Simulation summary

Formula	Symmetry	Theory	Nearest neighbours (Ga–F) [Å]	Nearest neighbours (Cr–F) [Å]	Nearest neighbours (Na–F) [Å]
Na2GaCrF8	Cmmm	r²SCAN+U	1.82	1.86	2.19